At the r2SCAN+rVV10 level, Y₅Al₂Bi₂ (Cmce, No. 64) shows a first-neighbor distance r(Al–Al) of 2.75 Å, a closest Y–Al contact distance of 3.11 Å and a closest Y–Bi contact distance of 3.21 Å.
According to r2SCAN, PdAg₂Zn₃ (Cmmm, No. 65) has a closest Pd–Zn contact distance of 2.62 Å and a closest Ag–Zn contact distance of 2.67 Å.
At the r2SCAN level, Pd₆Zn (R3̄m, No. 166) shows a closest Pd–Zn contact distance of 2.63 Å and a first-neighbor distance r(Pd–Pd) of 2.65 Å.
According to r2SCAN, CsDy(SeO₄)₂ (P3̄, No. 147) has a closest Se–O contact distance of 1.62 Å, a closest Dy–O contact distance of 2.24 Å and a closest Cs–O contact distance of 3.28 Å.
According to r2SCAN+rVV10, C6H20CuN4O6 (P-1) has a closest H–O contact distance of 0.98 Å, a closest N–H contact distance of 1.02 Å, a closest H–C contact distance of 1.09 Å, a closest C–O contact distance of 1.25 Å and a closest N–Cu contact distance of 2.00 Å.
At the r2SCAN level, Sc₂Zr₂O₇ (C2/m, No. 12) shows a closest Zr–O contact distance of 1.91 Å and a closest Sc–O contact distance of 2.04 Å.
According to r2SCAN+rVV10, BaAs₂Te₄ (Fdd2, No. 43) has a closest As–Te contact distance of 2.59 Å and a closest Ba–Te contact distance of 3.51 Å.
At the r2SCAN level, ZrCoAs (Pnma, No. 62) shows a closest Co–As contact distance of 2.38 Å and a closest Zr–As contact distance of 2.74 Å.
At the r2SCAN level, Hf₄InC₃ (P6₃/mmc, No. 194) shows a closest Hf–C contact distance of 2.22 Å and a closest Hf–In contact distance of 3.14 Å.
At the r2SCAN level, Mg₃Pd₃In₂ (Immm, No. 71) shows a closest Mg–Pd contact distance of 2.71 Å and a closest Pd–In contact distance of 2.80 Å.
At the r2SCAN level, AgCrZrS₄ (P2, No. 3) shows a closest Cr–S contact distance of 2.43 Å, a closest Zr–S contact distance of 2.51 Å and a closest Ag–S contact distance of 2.57 Å.
At the r2SCAN+rVV10 level, Rb₃RuCl₇ (P4/mbm, No. 127) shows a closest Ru–Cl contact distance of 2.32 Å and a closest Rb–Cl contact distance of 3.29 Å.
According to r2SCAN, La₅PdCu₂ (I4/mcm, No. 140) has a first-neighbor distance r(Cu–Cu) of 2.44 Å, a closest La–Cu contact distance of 2.96 Å and a closest La–Pd contact distance of 3.19 Å.
At the r2SCAN level, Ti2CrIr2CuAl2 (P-4m2) shows a closest Cu–Al contact distance of 2.60 Å, a closest Ir–Al contact distance of 2.60 Å, a closest Ti–Ir contact distance of 2.62 Å and a closest Ti–Cr contact distance of 2.64 Å.
According to r2SCAN+rVV10, Hf₂SbSe₆ (C2/m, No. 12) has a closest Hf–Se contact distance of 2.65 Å and a closest Sb–Se contact distance of 2.75 Å.
At the r2SCAN+rVV10 level, ordered In₀.₅Al₀.₅Te (I4/mcm, No. 140) shows a closest Al–Te contact distance of 2.64 Å and a first-neighbor distance r(In–In) of 3.36 Å.